Task: estimate the r²SCAN+rVV10 with HSE06 band edges result for F_Te in tetragonal AgInMg2Te4 [I-42m].
Answer: 0–0 transition energy for hole capture starting from charge state 0 1.10 eV, Franck–Condon shift for hole capture at charge 0 0.64 eV, average phonon energy ⟨ħω⟩ for hole trapping at a defect of charge 0 12 meV, lower bound on the Huang–Rhys factor S for hole capture in charge state 0 51.4, classical barrier ΔEb for non-radiative hole capture in the 0 charge state 0.08 eV and vertical emission energy for radiative hole capture by the 0 state 0.45 eV

Task: estimate the r²SCAN+rVV10 with HSE06 band edges result for H_i in rhombohedral NaSe2Sm [R-3m] (remark: 4f levels left out).
Answer: charge-state transition level (-/+) referenced to the VBM 1.41 eV and charge-state transition level (-/+) under the CBM 1.13 eV

Q: What does WC give for NiPtSb2 [P-3m1]?
A: The calculated E_gap is 0.00 eV.

Task: estimate the HSE06 + spin-orbit coupling result for holes in NaBH4 [P42/nmc].
Answer: absolute Seebeck coefficient S(T = 600 K) at doping level N = 1e+18 cm⁻³ 779 uV/K, absolute Seebeck coefficient S(T = 600 K) at doping level N = 1e+19 cm⁻³ 581 uV/K, absolute Seebeck coefficient S(T = 600 K) at doping level N = 1e+20 cm⁻³ 384 uV/K and absolute Seebeck coefficient S(T = 600 K) at doping level N = 1e+21 cm⁻³ 203 uV/K

Q: What does DFT (r2SCAN) give for hexagonal GaO4SiTl [P6_3]?
A: The me* in the ab plane is 0.81 mₑ and the electron effective mass me* along the c direction is 0.79 mₑ.

Q: What does DFT (r2SCAN) give for hexagonal Mn3N [P6_322]?
A: The G-modulus is 77 GPa and the Young's modulus of elasticity is 181 GPa.

Task: estimate the DFT (r2SCAN) result for rhombohedral Co3MgSi7 [R-3c].
Answer: ρλ along the worst axis 31.3 ×10⁻¹⁶ Ω m²

Task: estimate the DFT (r2SCAN) result for orthorhombic Ga10Nd3Ni [Pmmm].
Answer: gallium 4p occupation number per atom 2.2 and Ga 4p-band center vs. EF (occupied states) -3.34 eV

Task: estimate the r²SCAN+rVV10 result for monoclinic GeS3Sn [P2_1/c].
Answer: specific heat capacity at constant volume cV (T = 298 K) 0.393 J/(g K)

Task: estimate the PBEsol+DMFT result for a sheet of CoSBr [C2/m] (1 layer).
Answer: largest persistent d-electron local moment in the paramagnet 0.000 Bohr magnetons and largest instantaneous d-shell magnetic moment 1.311 Bohr magnetons

Task: estimate the DFT-LDA result for monoclinic C24H16S2 [P2_1/c].
Answer: electron band mass 2.07 mₑ

Task: estimate the G₀W₀@r²SCAN, plus r²SCAN's shift by spin-orbit coupling result for Ag4V2O7 [Pbca] (on the r2SCAN structure).
Answer: calculated E_gap 2.73 eV

Q: What does DFT (r2SCAN) give for monoclinic potassium orthogermanate [P2_1/c]?
A: The Pugh ratio (K/G) is 3.64, the P-wave velocity VP is 4.14 km s⁻¹, the vt is 1.86 km s⁻¹, the Debye sound velocity vD is 2.09 km s⁻¹, the TD is 236 K and the minimum lattice thermal conductivity is 0.63 W/m-K.

Q: What does r²SCAN+rVV10 give for orthorhombic Cs2Te5 [Cmcm]?
A: The E_hull is 0.0 meV/atom, the energy of cohesion is 2.70 eV per atom, the mass density is 5.14 g/cc and the formation enthalpy with spin-orbit coupling is -0.684 eV per atom.

Task: estimate the r²SCAN + spin-orbit coupling result for tetragonal Ag2GaInS4 [I-4] (remark: The undoped crystal's own electrons and holes change the coefficient by 10 μV/K or more up to 10¹⁸ per cm³ at 900 K, and the second set's often at heavier doping and lower temperature too. Those values hang on the gap, and on giving electrons and holes the same relaxation time. r2SCAN usually makes a gap too narrow. HSE06 gives these bands a gap of 1.83 eV).
Answer: ratio of electrical conductivity to relaxation time at 600 K without doping 7.2e-05 ×10¹⁸ per Ω m s and ratio of electrical conductivity to relaxation time at 900 K without doping 0.0063 ×10¹⁸ per Ω m s

Q: What does DFT (r2SCAN) give for monoclinic Ba2NNi2Sn2 [C2/m]?
A: The first-neighbor distance r(Ni–N) is 1.73 Å, the first-neighbor distance r(Ni–Sn) is 2.58 Å and the first-neighbor distance r(Ba–N) is 2.90 Å.